RuNi2Al3 (P4/mmm) was studied in PET-OMAD-S (machine-learned potential), where its min. optical phonon freq. at Γ (imag. as negative) equals 130.8 cm^-1, its coefficient of linear expansion at 300 K averaged over the three principal axes equals 10.72 ppm/K, its CTE perpendicular to c at 300 K equals 10.21 ppm/K, its linear thermal expansivity along c at 300 K equals 11.73 ppm/K, its mean Gruneisen parameter ⟨γ⟩ (300 K) equals 1.827 and its Cp (300 K) equals 135.24 J/(mol K).

Within r²SCAN, MoPd4Cu (Pmmm) is found to have an energy above hull (E_hull) of 22 meV atom⁻¹, a cohesive energy of 4.39 eV per atom, a DOS at E_F of 0.57 per eV per atom, a γ_bare of 8.10 mJ/(mol K²) and a mass density of 11.24 g cm⁻³.

AgTi2S4 (C2/m) was studied in r²SCAN, where its energy above hull (E_hull) equals 19 meV atom⁻¹, its cohesive energy equals 4.71 eV per atom, its DOS at E_F equals 0.55 per eV per atom, its γ_bare equals 9.03 mJ/(mol K²) and its mass density equals 4.12 g cm⁻³.

Within r2SCAN, harmonic, at constant volume, BeCN2 (Cmc21) is found to have a harmonic heat capacity C_V at 298 K (r2SCAN) of 42.8 J/(mol K).

Within r²SCAN, Ba6O5F (C2/m) is found to have an energy above hull (E_hull) of 24 meV atom⁻¹, a cohesive energy of 5.08 eV per atom, a DOS at E_F of 0.19 per eV per atom, a γ_bare of 5.3 mJ/(mol K²) and a mass density of 6.02 g cm⁻³.

BaMg2Si2O7 (Cmcm) was studied in r2SCAN, harmonic, at constant volume, where its harmonic heat capacity C_V at 298 K (r2SCAN) equals 204 J/(mol K).

MoZrSeTe3 (P3m1) (strained +2.25% in shear between [11-20] and [0001]) was studied in PBEsol+DMFT, where its coefficient of the T-linear term in the electronic heat capacity equals 2.514 mJ/(mol K²).

Within PET-MAD, harmonic, on a structure that the potential relaxed and DFT didn't, Ca3Zr4As3 (Cmcm) is found to have a first phononic band gap edge ratio from a machine-learned interatomic potential (upper/lower, 1 when there is no gap) of 1, a zero-point energy from a machine-learned potential of 28.3 meV atom⁻¹ and a harmonic lattice entropy at 298 K from ML force field phonons of 345 J/(mol K).

Within r²SCAN, Mg2TiPt9 (P4/mmm) is found to have an energy above hull (E_hull) of 4 meV atom⁻¹, a cohesive energy of 5.69 eV per atom, a DOS at E_F of 0.76 per eV per atom, a γ_bare of 21.5 mJ/(mol K²), a mass density of 16.98 g cm⁻³ and a formation enthalpy with spin-orbit coupling of -0.726 eV per atom.

Within r²SCAN, SrPdGaSn (R3m) is found to have an energy above hull (E_hull) of 52 meV atom⁻¹, a cohesive energy of 3.67 eV per atom, a DOS at E_F of 0.42 per eV per atom, a γ_bare of 3.96 mJ/(mol K²), a mass density of 6.39 g cm⁻³ and a formation enthalpy with spin-orbit coupling of -0.673 eV per atom.

Within PBEsol+DMFT, Ti4CrN4 (I4/m) is found to have a coefficient of the T-linear term in the electronic heat capacity of 14.355 mJ/(mol K²).

Within r²SCAN, BaNi2Ge2 (Cmcm) is found to have an energy above hull (E_hull) of 0.0 meV atom⁻¹, a cohesive energy of 4.34 eV per atom, a DOS at E_F of 0.32 per eV per atom, a γ_bare of 3.75 mJ/(mol K²) and a mass density of 6.47 g cm⁻³.

B2 RhIn was studied in PBEsol+DMFT, where its coefficient of the T-linear term in the electronic heat capacity equals 4.450 mJ/(mol K²).

MgNi2 (Pnma) (using the MgPd2 cell parameters) was studied in PBEsol+DMFT, where its coefficient of the T-linear term in the electronic heat capacity equals 17.652 mJ/(mol K²).

Within r²SCAN, Ca2P2Se6 (P21/c) is found to have an isochoric heat capacity C_V at T = 50 K of 88 J/(mol K), an isochoric heat capacity C_V at T = 100 K of 158 J/(mol K), an isochoric heat capacity C_V at T = 200 K of 209 J/(mol K), an isochoric heat capacity C_V at T = 298 K of 228 J/(mol K), an isochoric heat capacity C_V at T = 600 K of 243 J/(mol K) and an isochoric heat capacity C_V at T = 1000 K of 247 J/(mol K).

Within r²SCAN, PdInF6 (P-1) is found to have an isochoric heat capacity C_V at T = 50 K of 36.8 J/(mol K), an isochoric heat capacity C_V at T = 100 K of 87.2 J/(mol K), an isochoric heat capacity C_V at T = 200 K of 144.0 J/(mol K), an isochoric heat capacity C_V at T = 298 K of 168.8 J/(mol K), an isochoric heat capacity C_V at T = 600 K of 190.4 J/(mol K) and an isochoric heat capacity C_V at T = 1000 K of 196.0 J/(mol K).

Within r²SCAN, C49 HfGe2 is found to have an isochoric heat capacity C_V at T = 50 K of 21.9 J/(mol K), an isochoric heat capacity C_V at T = 100 K of 50.1 J/(mol K), an isochoric heat capacity C_V at T = 200 K of 66.9 J/(mol K), an isochoric heat capacity C_V at T = 298 K of 71.1 J/(mol K), an isochoric heat capacity C_V at T = 600 K of 73.8 J/(mol K) and an isochoric heat capacity C_V at T = 1000 K of 74.4 J/(mol K).

Within PBEsol+DMFT, PdCo2PtSn2 (P3m1) (on the lattice of PdCo2PtGe2) is found to have a coefficient of the T-linear term in the electronic heat capacity of 13.332 mJ/(mol K²).

Within r²SCAN, YPt7Sb2P2 (I4/mmm) is found to have an energy above hull (E_hull) of 8 meV atom⁻¹, a cohesive energy of 5.38 eV per atom, a DOS at E_F of 0.31 per eV per atom, a γ_bare of 8.8 mJ/(mol K²), a mass density of 12.8 g cm⁻³ and a formation enthalpy with spin-orbit coupling of -0.704 eV per atom.

Within r²SCAN, Hf2CoP (P21/m) is found to have an energy above hull (E_hull) of 22 meV atom⁻¹, a cohesive energy of 6.13 eV per atom, a DOS at E_F of 0.60 per eV per atom, a γ_bare of 5.64 mJ/(mol K²), a mass density of 11.57 g cm⁻³ and a formation enthalpy with spin-orbit coupling of -0.928 eV per atom.

Within r²SCAN, Sr2CaNbO6 (P21/c) is found to have an energy above hull (E_hull) of 95 meV atom⁻¹, a cohesive energy of 5.89 eV per atom, a DOS at E_F of 0.38 per eV per atom, a γ_bare of 9.0 mJ/(mol K²) and a mass density of 4.68 g cm⁻³.

Ba2PtGe (R3m) was studied in r2SCAN+rVV10, where its energy above hull (E_hull) equals 87 meV atom⁻¹, its cohesive energy equals 4.41 eV per atom, its DOS at E_F equals 0.59 per eV per atom, its γ_bare equals 5.56 mJ/(mol K²), its mass density equals 5.90 g cm⁻³ and its formation enthalpy with spin-orbit coupling equals -0.736 eV per atom.

HfCuSn2 (P4/nmm) was studied in r²SCAN, where its energy above hull (E_hull) equals 22 meV atom⁻¹, its cohesive energy equals 4.39 eV per atom, its DOS at E_F equals 0.47 per eV per atom, its γ_bare equals 4.40 mJ/(mol K²), its mass density equals 10.09 g cm⁻³ and its formation enthalpy with spin-orbit coupling equals -0.195 eV per atom.

Within r²SCAN, ScZnIn2 (P4/mmm) is found to have an energy above hull (E_hull) of 0.0 meV atom⁻¹, a cohesive energy of 2.96 eV per atom, a DOS at E_F of 0.32 per eV per atom, a γ_bare of 2.96 mJ/(mol K²) and a mass density of 6.97 g cm⁻³.